First-principles data

r2SCAN predicts that rhombohedral Ag4LaBa3 (R-3m) has a cell volume V (hexagonal axes) of 768.9 Å³ and a number of formula units Z of 3. r2SCAN gives rhombohedral Ta2MgK2O7 (R-3m) a cell volume V (hexagonal axes, 36 atoms) of 697.0 Å³. PBE predicts that α-iron has a cell volume V (2 atoms) of 22.80 Å³. PET-OMat-S (machine-learned potential) predicts that monoclinic TiFeVO5 (Cm) has a cell volume V (32 atoms) of 379.6 Å³.